Calculated properties

Task: estimate the PBE+D3(BJ) result for W2MoSe3Te3 [Cm, #8].
Answer: cell volume 394.2 Å³ and number of atoms in the cell 18

Q: What does DFT-PBEsol give for SnInF6 [R-3, #148]?
A: The cell volume (hexagonal axes) is 436.6 Å³ and the number of formula units Z is 3.

Task: estimate the PET-OMat-S (machine-learned potential) result for MnFeB2 [Amm2].
Answer: cell volume 65.49 Å³ and number of formula units Z 2

Task: estimate the PET-OMat-S (machine-learned potential) result for Ni5Ru3 [Cmmm, #65].
Answer: cell volume 191.5 Å³, number of formula units Z 2 and volume per atom 11.97 Å³

Q: What does PET-MAD-S 1.6 (machine-learned potential) give for Ga4Ca5SrAs8 [C2, #5]?
A: The cell volume is 893.3 Å³ and the number of atoms in the cell is 36.

Task: estimate the DFT-HSE06 result for ZnHoAsO [R-3m, #166].
Answer: cell volume (hexagonal axes) 414.2 Å³ and number of formula units Z 6

Task: estimate the DFT-r2SCAN result for Bi3Au2 [P63/mmc, #194].
Answer: cell volume 274.6 Å³ and number of formula units Z 2

Task: estimate the r2SCAN+rVV10 result for Li4Ag2In [C2/m].
Answer: cell volume 459.2 Å³ and number of atoms in the cell 28

Q: What does PET-MAD-S 1.6 (machine-learned potential) give for CuAl2 [C2/m, #12]?
A: The cell volume is 170.4 Å³, the number of formula units Z is 4 and the volume per atom is 14.20 Å³.

Task: estimate the HISS+SOC result for LaRu2SiAs [I4mm].
Answer: cell volume (10 atoms) 177.6 Å³ and volume per atom 17.76 Å³

Q: What does DFT-r2SCAN give for InHf4MgC2 [P-6m2, #187]?
A: The cell volume (Z = 1) is 142.7 Å³.

Q: What does DFT-PBEsol give for TiMoC [I41md]?
A: The cell volume is 151.4 Å³, the number of formula units Z is 4 and the volume per atom is 12.62 Å³.